When CoMoP (P-62m) is calculated with MACE-MPA-0 (machine-learned potential), the average volume per atom is 11.9 Å³ per atom.
We ran HSE06 + spin-orbit coupling on electrons in the conduction band of monoclinic yttrium oxytungstate (remark: The electrons are so heavy that they may hop rather than move in bands, which the calculation assumes) and found that its S (900 K, doping 1e+18 cm⁻³) is -826 uV/K, its S (900 K, doping 1e+19 cm⁻³) is -627 uV/K, its S (900 K, doping 1e+20 cm⁻³) is -428 uV/K and its S (900 K, doping 1e+21 cm⁻³) is -228 uV/K.
When YCaBa2Te4 (P2/m) is calculated with r2SCAN+rVV10, the Re(ε) at 633 nm is 4.6 and the ε″(633 nm) is 0.49.
We ran DFT (r2SCAN) on Ni4ZrHf2As4 (Pm) (remark: without LO-TO splitting) and found that its maximum zone-center phonon frequency (no LO-TO splitting) is 287 cm^-1.
When non-crystalline Ge32Se35Te33 is calculated with r2SCAN+rVV10 (remark: a learned potential made the glass; this method failed its lab check; its conductivities tend to be low), the kAF (T = 100 K) is 0.122 W m⁻¹ K⁻¹, the kAF (T = 150 K) is 0.128 W m⁻¹ K⁻¹, the kAF (T = 200 K) is 0.130 W m⁻¹ K⁻¹, the kAF (T = 250 K) is 0.132 W m⁻¹ K⁻¹, the kAF (T = 400 K) is 0.133 W m⁻¹ K⁻¹ and the kAF (T = 500 K) is 0.133 W m⁻¹ K⁻¹.
When the neutral hydrogen interstitial (H_{i}) in MoTi4Si3 (Cmmm) (32-atom host supercell, chemical potentials taken from the elemental phases) is calculated with hybrid DFT (HSE06) (remark: doubtful: it includes the strain energy of another functional's geometry), the formation enthalpy is -0.47 eV.
When LiBa2O6I (Fm-3m) is calculated with hybrid DFT (HSE06), the computed Eg (direct) is 4.420 eV.
We ran DFT (r2SCAN) on AlAu (Pnma) and found that its single-crystal elastic constant C44 is 87.1 GPa, its single-crystal elastic constant C55 is 23.2 GPa and its single-crystal elastic constant C66 is 54.9 GPa.
We ran DFT (r2SCAN) on Ti8C4O3N (R-3m) and found that its magnitude of the N quadrupole coupling constant is 0.176 MHz and its max. NQR freq. (N) is 0.132 MHz.
When BiAgP2Se6 (R-3) is calculated with r2SCAN+rVV10, the energy above the hull (EAH) is 0.0 meV per atom, the cohesion energy is 3.14 eV per atom, the density ρ is 5.52 g/cm³ and the SOC-corrected formation energy is -0.210 eV per atom.
When Pm-3m NbO(100)/Cmcm NiB(010) is calculated with r2SCAN+rVV10, the work per unit area to separate the interface into two free surfaces is 4.28 J/m^2, the minimum atom–atom distance between film and substrate is 2.40 Å and the CPD is -2.15 eV.
When CdMnSc2C (P4/mmm) is calculated with DFT (r2SCAN), the net magnetization is 0.00 μB/atom.
When AlInS2 (C2) is calculated with mBEEF, the directional harmonic mean hole mass ⟨1/mh*⟩⁻¹ is 1.020 m_0.
We ran r2SCAN+rVV10 on InBa4O2 (Ima2) and found that its single-crystal elastic constant C44 is 19.9 GPa, its single-crystal elastic constant C55 is 2.5 GPa and its single-crystal elastic constant C66 is 7.5 GPa.
We ran r2SCAN+rVV10 on ZrK2I2Br4 (C2/m) and found that its number of electrons in occupied 3p states per K atom is 6.0, its centroid of the occupied K 3p PDOS (E_VBM = 0) is -12.52 eV, its number of electrons in occupied 4d states per Zr atom is 2.5, its number of electrons in occupied 5p states per I atom is 5.4, its centroid of the occupied I 5p PDOS (E_VBM = 0) is -0.94 eV and its number of electrons in occupied 4p states per Br atom is 5.5.
We ran DFT (r2SCAN) on Ba3SiO5 (tribarium silicate) (I4/mcm) (absolute temperature 300 K) and found that its lattice thermal conductivity along the a axis is 1.5 W m⁻¹ K⁻¹, its b-axis lattice thermal conductivity is 1.5 W m⁻¹ K⁻¹ and its lattice part of the thermal conductivity along c is 1.4 W m⁻¹ K⁻¹.
We ran hybrid DFT (HSE06) on the chromium interstitial neighboring gold on a lattice site (Cr_{i}–Au_{Si}) in Si (elemental silicon) and found that its total magnetic moment in charge state +1 is 2 μB, its total magnetic moment in charge state 0 is 3 μB and its total magnetic moment in charge state -1 is 4 μB.
We ran HSE06+D3 on ZnAs2Cl2 (R-3m) and found that its formation enthalpy is -0.75 eV per atom.
When 2H-niobium disulphide (P63/mmc) (under biaxial strain of +2.4% in the (0001) plane, other dimensions fixed) is calculated with rVV10, the softest optical mode frequency at q = 0 (negative if unstable) is 29.59 cm^-1.
We ran r2SCAN+rVV10 on La5SbTe4 (I4/mmm) and found that its N_5d(EF) of La in states/(eV·La atom) is 0.87, its N_4f(EF) of La in states/(eV·La atom) is 0.21, its N_5s(EF) of Sb in states/(eV·Sb atom) is 0.003, its N_5p(EF) of Sb in states/(eV·Sb atom) is 0.088, its N_5s(EF) of Te in states/(eV·Te atom) is 0.004 and its N_5p(EF) of Te in states/(eV·Te atom) is 0.073.
When BiTlCl4 (C2/c) is calculated with r2SCAN+rVV10, the density of states effective mass for electrons is 2.6 m_0, the conduction band effective density of states Nc at room temperature is 1e+20 per cm³, the ΔE to next CB is 0.03 eV, the hole eff. mass is 1.8 m_0, the hole DOS effective mass is 2.3 m_0 and the effective valence band density of states (300 K) is 9e+19 per cm³.
We ran PBEsol+DMFT at 600 K with a fixed double counting on RhCo4 (I4/m) (double counting: fixed, bands: pbesol, kelvin: 600) and found that its relative DMFT spectral weight of the magnetic ions at the poorer gap edge (taken as 0 for no gap or a gap set by a wide band) is 0.00 %.
When RbCuPuS3 (Cmcm) is calculated with r2SCAN+rVV10, the centroid of the occupied Pu 5f PDOS (E_VBM = 0) is -1.44 eV, the number of electrons in occupied 3p states per S atom is 4.7 and the centroid of the occupied S 3p PDOS (E_VBM = 0) is -2.83 eV.
When electrons in the conduction band of BaInBF6 (P1) is calculated with r2SCAN + spin-orbit coupling, the max. power factor/τ (Seebeck magnitude ≥ 100 μV/K, T = 600 K) is 11 ×10¹⁰ W/(m K² s).
When FeRb4SbCl12 (P4/mmm) is calculated with r2SCAN+U+rVV10, the average Rb Bader charge is 0.88 e, the average Fe Bader charge is 1.69 e, the average Sb Bader charge is 2.34 e and the average Cl Bader charge is -0.63 e.
We ran DFT (r2SCAN) on Mn9Zr2Hf (P3m1) and found that its net magnetization is 0.00 μB/atom.
When the ZrAsO4F (001) surface (C2/m) (O termination above As) is calculated with DFT (r2SCAN), the filled surface-state level above Ev is 1.18 eV and the isotropic part of the surface stress tensor (positive for tension) is 2.5 N/m.
We ran DFT-PBEsol on the BiAu3Sr2 (20-1) surface (P21/m) and found that its electron work function is 2.96 eV.
We ran DFT (r2SCAN) on P (elemental phosphorus) (Imma) and found that its L* value is 84, its a* (CIELAB colour) is -1, its colour coordinate b* is 1 and its chroma in the CIE L*a*b* colour space is 2.
We ran hybrid DFT (HSE06) on Cl on O's site next to N on O's site in β-Ga2O3 (C2/m) and found that its pairing energy for Fermi energy at mid-gap (positive = bound) is 0.30 eV, its pairing energy for Fermi energy at the conduction band edge (positive = bound) is 0.68 eV and its pairing energy for neutral defects (positive = bound) is 2.39 eV.
We ran hybrid DFT (HSE06) on C12H9MnO3S (P21/m) and found that its computed E_gap is 2.68 eV.
We ran r2SCAN+rVV10 on KAgHgBr5 (C2/c) and found that its electric field gradient Vzz at K is 1.16 ×10²¹ V/m², its electric field gradient asymmetry η at the potassium nucleus is 0.93, its magnitude of the K quadrupole coupling constant is 1.70 MHz, its max. NQR freq. (K) is 0.963 MHz and its electric field gradient asymmetry η at the silver nucleus is 0.88.